Simulation summary

crystal & symmetry & case & method & remark & result \\
\hline
La2N3Ni & Immm & - & r²SCAN & - & Drude plasma energy ħΩ_p 2.07 eV; root mean square (RMS) electron velocity on the Fermi surface 3.25 ×10⁵ m/s; bulk resistivity × electron mean free path 38.7 ×10⁻¹⁶ Ω m²; min. plasma freq. 0.98 eV; largest principal value of ωp 3.18 eV; ρλ along the most favorable axis 17.6 ×10⁻¹⁶ Ω m² \\
Si–La–O–N glass (30.2 at.% Si, 11.8 at.% La, 18 at.% O and 40 at.% N) & - & - & r2SCAN+rVV10 & a learned potential made the glass; this method failed its lab check; its conductivities tend to be low & Allen–Feldman (AF) thermal conductivity at room temperature 0.805 W/(m K); α(300 K) 0.407 mm²/s \\
Ca5TeSe4 & Immm & at 0.5 GPa & GGA-PBEsol & - & cell volume per atom 26.2 Å³ per atom \\
BaCa6Sr2 & P-6m2 & - & r²SCAN & - & cell volume per atom 48.8 Å³ per atom \\
Ag3SnP7 & P21/m & - & r²SCAN & - & shear modulus 37.7 GPa; Young's modulus of elasticity 96.5 GPa; Poisson's ratio σ 0.28; density 4.95 g cm⁻³; bulk modulus 72.5 GPa; elastic anisotropy (universal index) 0.93 \\
Ni2P2Zn & C2/m & - & r²SCAN & - & dNN(P–P) 2.22 Å; dNN(Ni–P) 2.26 Å; dNN(Ni–Zn) 2.56 Å \\
Ba5InZn5 & P-6m2 & - & r²SCAN & - & interband contribution to ε2 at 3 eV 12; interband contribution to ε2 at 5 eV 3.9 \\
B3Ca4O10Sm & Cm & - & r²SCAN & signs depend on the cell's orientation & e11 coefficient 0.30 C/m2; e12 coefficient 0.46 C/m2; e13 coefficient -0.16 C/m2; e15 coefficient 0.28 C/m2; e24 coefficient 0.44 C/m2; e26 coefficient 0.85 C/m2 \\
CMgNi2Rh & P4/mmm & lattice fixed to that of MgCoNi2C & AM05 & - & density of states within about 0.2 eV of the Fermi energy 0.431 states/eV per atom; max. atomic spin moment ms 0.000 μB \\
Ruddlesden-Popper Ba2O4Zr & - & +2% strain applied along the [001] axis & OFR2 & - & E_onset (α = 10 μm⁻¹) 4.215 eV; reflectivity R(λ = 589 nm) 14.44 %; refractive index at 589 nm 2.226; optical extinction coefficient at a wavelength of 589 nm 0.000; refractive index at 193 nm 2.165; optical extinction coefficient at a wavelength of 193 nm 1.101 \\
Ca2Ga4Pd5 & Fmmm & - & r²SCAN & - & Ca 3d partial density of states at the Fermi level per eV per Ca atom 0.23; Pd 4d partial density of states at the Fermi level per eV per Pd atom 0.22; Ga 4s partial density of states at the Fermi level per eV per Ga atom 0.062; Ga 4p partial density of states at the Fermi level per eV per Ga atom 0.52 \\
AlNOZn & Pca2_1 & (100) facet, AlNOZn-terminated, with AlNOZn beneath, from the bulk band edges & r²SCAN & - & surface ionization energy 6.23 eV \\